Simulation summary

## AsK3S11Ta2 (Cc)
DFT (r2SCAN) results
cell volume V (68 atoms): 1738 Å³

## C6Si5V (P-4m2)
GFN1-xTB (tight binding) results
cell volume V (Z = 1): 134.2 Å³

## GeO2Sn (Pmn2_1)
rev-vdW-DF2 results
volume of the unit cell: 145.1 Å³
number of formula units Z: 2
volume per atom: 18.14 Å³

## Li2S4Zn3 (P-42m)
DFT (r2SCAN) results
cell volume V (9 atoms): 163.6 Å³

## Ge3Si11 (R3m)
GFN1-xTB (tight binding) results
unit cell volume (hexagonal axes, Z = 3): 940.6 Å³

## NdSb (I4/mmm)
DFT-PBEsol results
volume of the conventional unit cell: 125.8 Å³
number of atoms in the cell: 4

## WZ indium arsenide
PET-OMAD-S (machine-learned potential) results
unit cell volume: 113.1 Å³
number of atoms in the cell: 4

## ordered Ba0.5Sr0.5Al2O4 (P1)
AM05 results
unit cell volume: 202.9 Å³
number of atoms in the cell: 14

## Ba2CdIn (Fm-3m)
hybrid DFT (HSE06) results
unit cell volume: 622.7 Å³
number of formula units Z: 4

## NaO2Ru (C2/m)
r2SCAN+rVV10 results
cell volume: 85.04 Å³
number of formula units Z: 2

## C6H2B2F2Se4 (P-1)
r2SCAN+D3(BJ) results
unit cell volume: 254.8 Å³
number of atoms in the cell: 16

## B2DyLaNi8 (P6/mmm)
DFT-PBE results
conventional cell volume (Z = 1): 152.4 Å³